- monoclinic CsMnP4O12 (space group P2_1): r²SCAN+U V_zz(Cs) -9.05 ×10²¹ V/m², η of the EFG at Cs 0.48, magnitude of the Cs quadrupole coupling constant 0.751 MHz, max. NQR freq. (Cs) 0.157 MHz, V_zz(Mn) -5.11 ×10²¹ V/m², η of the EFG at Mn 0.39
- CsLiGeF6 (space group P312), +3% biaxial strain in the (0001) plane: r2SCAN meta-GGA V/N 17.4 A^3/atom
- Pt5Ga3 deposited on AlP (110): r²SCAN with HSE06 band edges (remark: this method failed its lab check) n-type barrier height 0.92 eV, p-type barrier height 1.34 eV
- 4H hexagonal Ag, temp. 300 K: r2SCAN meta-GGA (remark: metallic, and in good metals electrons carry most of the heat; the lattice part leaves out scattering by electrons, so may be too high) electronic thermal conductivity from the Wiedemann–Franz law at room temperature 380 W/(m K), lattice contribution to the thermal conductivity parallel to a 3.1 W/(m K), b-direction phonon thermal conductivity k_ph 3.1 W/(m K), κ_L along c 2.6 W/(m K); vs measured: Ag (Fm-3m): thermal conductivity 419 W/(m K) (293 K), thermal conductivity 407 W/(m K) (293 K, pure)